DFT results

formula  space group  theory  result
NiMn2Te3  P21/m  r2SCAN+rVV10  electrons per atom (filled shells, Ni 3d) 8.9; band centre from the Fermi level (filled shells, Ni 3d) -2.11 eV; electrons per atom (filled shells, Mn 3d) 5.5; band centre from the Fermi level (filled shells, Mn 3d) -3.19 eV; electrons per atom (filled shells, Te 5s) 1.9; band centre from the Fermi level (filled shells, Te 5s) -11.43 eV
ZnInSn  P-1  r2SCAN  electrons per atom (filled shells, Sn 5s) 1.7; band centre from the Fermi level (filled shells, Sn 5s) -6.73 eV; electrons per atom (filled shells, Sn 5p) 2.6; band centre from the Fermi level (filled shells, Sn 5p) -3.16 eV
BaYAuSe2S  Cmcm  r2SCAN+rVV10  electrons per atom (filled shells, Ba 5p) 6.0; band centre from the valence band top (filled shells, Ba 5p) -12.96 eV; electrons per atom (filled shells, Y 4d) 1.9; electrons per atom (filled shells, Au 5d) 9.6; band centre from the valence band top (filled shells, Au 5d) -3.91 eV; electrons per atom (filled shells, Se 4p) 4.9
W11MoO36  Pmmm  r2SCAN  electrons per atom (filled shells, W 5d) 3.0; band centre from the valence band top (filled shells, W 5d) -4.60 eV; electrons per atom (filled shells, Mo 4d) 3.3; band centre from the valence band top (filled shells, Mo 4d) -4.51 eV; electrons per atom (filled shells, O 2p) 4.8; band centre from the valence band top (filled shells, O 2p) -2.84 eV
Ti3Fe8Al  R3m  r2SCAN  electrons per atom (filled shells, Ti 3d) 2.9; band centre from the Fermi level (filled shells, Ti 3d) -1.98 eV; electrons per atom (filled shells, Fe 3d) 6.8; band centre from the Fermi level (filled shells, Fe 3d) -2.56 eV; electrons per atom (filled shells, Al 3p) 2.6; band centre from the Fermi level (filled shells, Al 3p) -3.56 eV
CrP4O12  P-1  r2SCAN+U  electrons per atom (filled shells, Cr 3d) 4.0; band centre from the valence band top (filled shells, Cr 3d) -2.78 eV; electrons per atom (filled shells, P 3p) 1.1; band centre from the valence band top (filled shells, P 3p) -6.36 eV; electrons per atom (filled shells, O 2p) 4.9; band centre from the valence band top (filled shells, O 2p) -3.80 eV
Zr6CoRh  I4/mmm  r2SCAN  electrons per atom (filled shells, Zr 4d) 3.1; band centre from the Fermi level (filled shells, Zr 4d) -1.62 eV; electrons per atom (filled shells, Co 3d) 7.8; band centre from the Fermi level (filled shells, Co 3d) -2.36 eV; electrons per atom (filled shells, Rh 4d) 8.3; band centre from the Fermi level (filled shells, Rh 4d) -3.25 eV
Sr3In2Ga2  C2/m  r2SCAN  electrons per atom (filled shells, In 5s) 1.4; band centre from the Fermi level (filled shells, In 5s) -5.17 eV; electrons per atom (filled shells, In 5p) 2.7; band centre from the Fermi level (filled shells, In 5p) -1.36 eV; electrons per atom (filled shells, Ga 4s) 1.2; band centre from the Fermi level (filled shells, Ga 4s) -6.41 eV